DFT results

We ran PET-MAD-S 1.6 (machine-learned potential) on tetragonal AuSc$_{2}$Tl (space group P4/mmm, tetragonal) and found that its elastic constant C$_{44}$ is 37.33 GPa, its Hill-averaged Poisson ratio is 0.337, its longitudinal sound velocity v$_{l}$ (polycrystalline) is 3.581 km s⁻¹, its polycrystalline shear wave velocity is 1.775 km s⁻¹ and its Debye temperature Θ$_{D}$ from the average sound velocity is 214.1 K.
When CuAl2S4 (space group Fd-3m) is calculated with r2SCAN (remark: the magnetic order is undecided), the total magnetic moment per atom is 0.00 μB per atom.
When monoclinic Dy$_{2}$HgO$_{4}$ (space group C2/m, monoclinic) is calculated with r2SCAN, the electron DOS effective mass is 1.4 m_e, the effective density of states in the conduction band at 300 K is 4e+19 cm^-3, the energy difference between the first and second conduction bands is 1.59 eV, the effective mass of a hole (m*$_{h}$) is 3.3 m_e, the density of states effective mass of holes is 7.4 m_e and the effective DOS N$_{v}$ (T = 300 K) is 5.1e+20 cm^-3.
When RhPd2Cu (space group P4/mmm) is calculated with r2SCAN, the ρλ figure of merit along the worst transport axis is 12.9 ×10⁻¹⁶ Ω m² and the current spin polarization is 27 %.
We ran r2SCAN on orthorhombic Co$_{2}$Ga$_{2}$La$_{3}$ (space group Immm, orthorhombic) and found that its total magnetic moment per atom is 0.00 μB per atom.
We ran r2SCAN+rVV10 on rhombohedral AsGe (space group R3m, rhombohedral) and found that its E$_{f}$ is -0.04 eV per atom.
When orthorhombic AgGaSnY (space group Pmmm, orthorhombic) (same cell size and shape as MgYGaSn) is calculated with vdW-DF3-opt2, the near-Fermi-level density of states (DOS, window half-width ≈ 0.2 eV) is 0.421 states/eV per atom and the average electron speed at the Fermi level is 7.039 10⁵ m/s.
We ran PBEsol on tetragonal HgNa$_{2}$Te$_{2}$ (space group I4/mmm, tetragonal) and found that its E$_{f}$ is -0.53 eV per atom.
When orthorhombic FP$_{3}$Sr$_{6}$ (space group Cmc2$_{1}$, orthorhombic) is calculated with r2SCAN+rVV10, the volume magnetization μ$_{0M}$ is 0.067 T and the DOS spin polarization at E$_{F}$ is 72 %.
When MgIr2Si (space group Cmcm) is calculated with r2SCAN, the interband part of Im ε(ω) at a photon energy of 0.5 eV is 59, the interband part of Im ε(ω) at a photon energy of 0.75 eV is 35, the interband part of Im ε(ω) at a photon energy of 1 eV is 19, the interband part of Im ε(ω) at a photon energy of 1.25 eV is 13, the interband part of Im ε(ω) at a photon energy of 1.5 eV is 11 and the interband part of Im ε(ω) at a photon energy of 2 eV is 11.
When orthorhombic Br$_{5}$CaKRb$_{2}$ (space group Immm, orthorhombic) is calculated with r2SCAN+rVV10, the energy spacing of the two uppermost valence bands is 0.00 eV.
We ran r2SCAN+rVV10 on tetragonal Bi$_{3}$Ca$_{5}$O (space group I4/mcm, tetragonal) and found that its main component V$_{zz}$ of the EFG tensor at O is -0.39 ×10²¹ V/m², its electric field gradient asymmetry η at the oxygen nucleus is 0.00, its magnitude of the O quadrupole coupling constant is 0.244 MHz and its highest NQR transition frequency for O is 0.073 MHz.